Li2VO2F (P-3m1) / r2SCAN+U (remark: the magnetic order is undecided) / net spin moment 0.00 μB per atom
Ca<sub>3</sub>SiF<sub>10</sub> (C2/m, #12) / DFT-r2SCAN / net spin moment 0.00 μB per atom
TiCoIrAl (Pmmm, #47) / OFR2 / net spin moment 0.25 μB per atom
Mg<sub>2</sub>ZrV<sub>2</sub>O<sub>6</sub> (Pnma, #62) / r2SCAN+U / net spin moment 0.00 μB per atom
CrPt2In (P4/mmm) / WC / net spin moment 0.00 μB per atom
LaCo<sub>5</sub> (Imma, #74) / DFT-r2SCAN / net spin moment 1.28 μB per atom [experiment: LaCo5 (P6/mmm): saturation moment per atom 1.22 μB]
Ti<sub>2</sub>Ga<sub>5</sub>Ge (Cmmm, #65) / DFT-r2SCAN / net spin moment 0.00 μB per atom
ScNb<sub>2</sub>O<sub>6</sub> (P2<sub>1</sub>/c, #14) / DFT-r2SCAN (remark: the magnetic order is undecided) / net spin moment 0.10 μB per atom
Li<sub>4</sub>O(O<sub>2</sub>) (Pnma, #62) / DFT-r2SCAN / net spin moment 0.00 μB per atom
Bi<sub>2</sub>Cu<sub>2</sub>ScO<sub>4</sub>Se<sub>2</sub> (I4/mmm, #139) / r2SCAN+rVV10 / net spin moment 0.00 μB per atom
CaCuI (P-3m1) / DFT-r2SCAN / net spin moment 0.00 μB per atom
AgCuAsO<sub>4</sub> (I-4, #82) / r2SCAN+D3(BJ) / net spin moment 0.14 μB per atom